Simulation summary

Compound & Symmetry & System & Functional & Remark & Result \\
\hline
Rb₂PtPo₂ & Immm & - & HSE06 & - & theoretical energy band gap 1.04 eV \\
ordered InAs₀.₂₅P₀.₂₅Sb₀.₅ & I4̄ & - & MACE-MPA-0 (machine-learned potential) & - & Hill-averaged shear modulus GH 18.44 GPa; E_VRH 48.80 GPa; largest normal-mode wavenumber at the simulation cell's Brillouin-zone center 290.1 cm⁻¹; energy relative to the composition-weighted average of In₂AsSb and In₂PSb in their I4̄2d forms -0.737 meV atom⁻¹; Poisson's ratio from the Hill-averaged bulk and shear moduli 0.323; theoretical Vickers hardness (Hv, empirical model) 2.785 GPa \\
Yb₂Sn & P6₃/mmc & - & r2SCAN & - & 5d orbital population per Yb atom (occupied states) 1.6; normalized first moment of the occupied Yb 5d projected density of states about EF -2.62 eV; 4f orbital population per Yb atom (occupied states) 13.8; normalized first moment of the occupied Yb 4f projected density of states about EF -0.25 eV; 5s orbital population per Sn atom (occupied states) 1.1; normalized first moment of the occupied Sn 5s projected density of states about EF -7.45 eV \\
Al₅N₃As₂ & R3m & - & PET-OMAD-S (machine-learned potential) & without LO-TO splitting & maximum zone-center phonon frequency (no LO-TO splitting) 765 cm⁻¹ \\
SrCo(PO₄)₂ & R3̄ & - & r2SCAN+U & - & Sr-site Vzz 7.27 ×10²¹ V/m²; asymmetry parameter of the electric field gradient at Sr 0.00; magnitude of e²qQ/h at the Sr site 53.6 MHz; highest NQR transition frequency for Sr 8.93 MHz; Co-site Vzz 12.6 ×10²¹ V/m²; asymmetry parameter of the electric field gradient at Co 0.00 \\
Cs₂Pt₃S₄ & Fmmm & neutral missing sulfur atom (V_S), calculated in a cell of 36 atoms & DD-PBE0 & - & theoretical widest band gap in the vicinity of the Fermi level 2.415 eV; theoretical highest occupied to lowest unoccupied eigenvalue gap 2.415 eV \\
Gd₂MgIrO₆ & P2₁/c & - & r2SCAN & - & volume 11.7 A^3/atom \\
Y₃Ge₇ & Cmmm & - & r2SCAN & - & volume 20.7 A^3/atom \\